{"compound": "chalcopyrite BeSnP₂", "system": "Ag_Sn", "method": "r2SCAN, against HSE06's band edges", "acceptor ionization energy [eV]": 0.48, "distance of the deepest charge transition level from the closer band edge [eV]": 0.67}
{"compound": "cubic MgTe₂(110)/cubic NaCl(100) heterojunction", "method": "r2SCAN+rVV10 with HSE06 band edges", "valence-band edge of MgTe₂ above that of NaCl [eV]": 3.46, "conduction-band edge of MgTe₂ above that of NaCl [eV]": -1.48}